First-principles data

compound & space group & system & method & remark & result \\
\hline
monoclinic ZrO2 & P21/c & Ca on Zr's site next to Y on Zr's site & PBE0 & the host may rearrange around Ca_Zr–Y_Zr(0); the host may rearrange around Ca_Zr(0) & binding energy of the complex ($\mathrm{Ca_{Zr}}$ (q = 0) + $\mathrm{Y_{Zr}}$ (q = 0) → ($\mathrm{Ca_{Zr}}$–$\mathrm{Y_{Zr}}$) (q = 0), positive if bound) 0.82 eV \\
TlInZnSiTe4 & I222 & - & DFT-r2SCAN & - & volume 30.9 Å³/atom \\
zirconyl sulphate (ZrO(SO$_4$)) & C2/c & - & DFT-r2SCAN & - & dE_g/dP 22.9 meV/GPa; computed volume deformation potential of the band gap a$_V$ -1.05 eV; computed hydrostatic deformation potential of the lowest direct gap (dE/d ln V) -1.04 eV; K 45.9 GPa \\
Zr$_3$Te$_2$Se & R32 & - & r2SCAN+SOC & - & heat of formation -1.17 eV atom⁻¹ \\
Mg2Ti3O8 & P63mc & - & r2SCAN with HSE06 band edges & only lower bounds & p-type doping limit above the VBM 2.70 eV; n-type pinning energy below the conduction band minimum 0.09 eV \\
PbMnO$_4$B & Pnma & - & r2SCAN+U & - & bulk modulus K 65 GPa \\
Cu$_4$Sc$_3$Si$_2$ & P-62m & - & DFT-r2SCAN & metallic, and in good metals electrons carry most of the heat & electronic thermal conductivity LσT at 300 K (Wiedemann–Franz) 35 W m⁻¹ K⁻¹; ratio of bulk modulus to shear modulus 1.77; speed of sound (longitudinal) 6.23 km/s; transverse wave speed c$_T$ 3.54 km/s; mean sound velocity v$_m$ 3.93 km/s; Debye temperature T$_D$ 470 K; minimum lattice thermal conductivity κ$_{min}$ 1.2 W m⁻¹ K⁻¹ \\
Sn$_3$AuAg & C2/c & - & DFT-r2SCAN & - & principal component of the electric field gradient at the silver site 2.98 ×10²¹ V/m²; Ag quadrupolar asymmetry parameter η$_Q$ 0.60 \\
Al$_{10}$Cu$_2$MoW$_3$ & P4/mmm & -1% biaxial strain parallel to (001) & EAM (force field) & - & volume 16.1 Å³/atom \\
Bi$_2$TaTi$_4$ & I4/mcm & - & DFT-r2SCAN & - & N_3d(E$_F$) of Ti in states/(eV·Ti atom) 0.99; N_5d(E$_F$) of Ta in states/(eV·Ta atom) 0.22; N_6s(E$_F$) of Bi in states/(eV·Bi atom) 0.007; N_6p(E$_F$) of Bi in states/(eV·Bi atom) 0.20 \\
InMgCaSr & F-43m & - & DFT-r2SCAN & - & d$_{NN}$(Ca–Mg) 3.45 Å; d$_{NN}$(Sr–In) 3.45 Å; d$_{NN}$(Sr–Mg) 3.45 Å \\
V$_4$SrNa$_2$O$_{12}$ & P4/nbm & - & DFT-r2SCAN & - & elastic stiffness constant C$_{11}$ 87.3 GPa; elastic stiffness constant C$_{12}$ 29.3 GPa; elastic stiffness constant C$_{13}$ 28.9 GPa; elastic stiffness constant C$_{33}$ 59.1 GPa; elastic stiffness constant C$_{44}$ 30.2 GPa; elastic stiffness constant C$_{66}$ 25.1 GPa \\